Simulation summary

Compound  Space group  System  Functional  Remark  Result  experiment
MgSSe (Se fraction 0.1875)/ZnSeTe (Te fraction 0.1875) heterostructure, pseudomorphic on Hg$_{0.1875}$Mg$_{0.8125}$S(110)  -  -  HSE06+SOC  -  electron barrier from the first layer into the second -0.486 eV; hole barrier from the first layer into the second -1.609 eV; calculated first layer's gap 4.114 eV; calculated second layer's gap 2.020 eV  -
ZrNb$_{5}$C$_{6}$  P4/mmm  -  DFT (r2SCAN)  -  energy of formation -0.75 eV/atom  -
Gd$_{2}$HfO$_{5}$(110) slab  Cmcm  terminated by 3 O over Hf, from the bulk band edges  DFT (r2SCAN)  -  surface electron affinity 1.62 eV  -
Mn$_{3}$Pd$_{7}$  I4/mmm  -  DFT (r2SCAN)  -  bulk modulus 157 GPa  -
Ag2ZnSiO4  Pc  -1.5% biaxial strain in the (001) plane  PET-MAD-S 1.6 (machine-learned potential)  -  lowest optical phonon at the zone centre (negative if imaginary) 45.62 cm⁻¹  -
La$_{2}$VIr$_{3}$Ge$_{4}$  P$\bar{4}$m2  -  DFT (r2SCAN)  -  energy of formation -0.78 eV/atom  -
Ag$_{2}$LuGaSe$_{4}$  I$\bar{4}$  -  hybrid DFT (HSE06)  -  volume 27.5 Å³/atom  -
Cu$_{3}$NbTe$_{2}$S$_{2}$  Cmm2  -  DFT (r2SCAN)  -  strongest Raman line 236 cm-1; strongest Raman line percent of area 23; strongest Raman line efficiency 2800 ×10⁻⁹ per cm per sr; total Raman efficiency 12000 ×10⁻⁹ per cm per sr; mean electronic permittivity 7.67  -
Ag2MgGeS4  Pmn21  -  DFT (r2SCAN)  -  distance to the next valence band 0.02 eV  -
NbS$_{3}$-I  P$\bar{1}$  -  HSE06+SOC  -  undoped Seebeck coefficient with scattering by density of states (600 K) -904 μV/K; undoped Seebeck coefficient with scattering by density of states (900 K) -626 μV/K  -
Sr2Zn2As3  C2/m  (111) surface, ending in Sr over Zn, from the bulk band edges  hybrid DFT (HSE06)  -  surface electron affinity 2.39 eV  -
TiMo$_{2}$Si$_{2}$C$_{5}$  R3m  neutral Mo monovacancy (site 2 of 2), 40-atom cell  rev-vdW-DF2  -  density of states within about 0.4 eV of the Fermi level 0.338 states/eV per atom  -
Dy3Cu4Sn4  Immm  -  DFT (r2SCAN)  -  permittivity at 633 nm (ε1) 5.2; permittivity at 633 nm (ε2) 17  -
wurtzite-stannite Cu$_{2}$MnSiS$_{4}$  -  Sb incorporated on the S sublattice (site 2 of 3), 1 in 16  SevenNet-0 (machine-learned potential)  -  substitution energy 2.06 eV  -
film of cubic praseodymium(III) oxide (100) on rhombohedral La$_{4}$Ti$_{3}$O$_{12}$(10$\bar{1}$4)  -  -  r2SCAN+rVV10  -  work of separation 1.95 J/m²; shortest distance across 1.79 Å; interface dipole -0.79 eV  -
GdCo$_{2}$Ni$_{2}$B(111) slab  Cmm2  -  RPBE  -  adsorption energy of whole N2 in RPBE -0.61 eV  -
Sc$_{4}$S$_{3}$  Cmmm  -3% biaxial strain in the (001) plane  DFT (r2SCAN)  -  density of states within about 0.2 eV of the Fermi level 0.468 states/eV per atom; energy relative to the unstrained cell 20.97 meV/atom; mean in-plane stress, positive in tension -5.951 GPa  -
PbPdF$_{4}$  I4/mcm  -  PBE0  -  calculated least direct gap 4.19 eV; density 6.78 g/cm³; energy above competing phases -14 meV/atom  density 6.92 g/cm³ (KBrF4 type, X-ray)
MoRh$_{3}$Ga$_{2}$  P4/mmm  -  DFT (r2SCAN)  -  reflectance (450 nm) 56 %; reflectance (550 nm) 55 %; reflectance (633 nm) 60 %; reflectance (650 nm) 61 %  -
K3AuI  P21/m  -  r2SCAN+rVV10  -  mean Bader charge (K) 0.65 e; mean Bader charge (Au) -1.02 e; mean Bader charge (I) -0.93 e  -
K2CuNbS4  Fddd  -  r2SCAN+rVV10  -  energy above hull 0.0 meV/atom; cohesive energy 4.36 eV/atom; density 2.94 g/cm³  -
NaSr3TaO6  R-3c  -  r2SCAN shifted to the HSE06 gap  -  refractive index at long wavelengths 1.88; electronic permittivity 3.53; refractive index at 589 nm 1.91; birefringence at long wavelengths 0.008; birefringence at 589 nm 0.008; Abbe number 37  -
Fe$_{2}$Pt$_{6}$Au  C2/m  -  DFT (r2SCAN)  -  calculated band gap 0.00 eV  -
delafossite AgRhO2  R-3m  Rh on Ag's site, in the growth that favours it most  r2SCAN with HSE06 band edges  further charges may be stable  formation energy with Fermi level at valence band top (charge 0) 1.54 eV; formation energy with Fermi level at valence band top (charge -1) 2.96 eV  -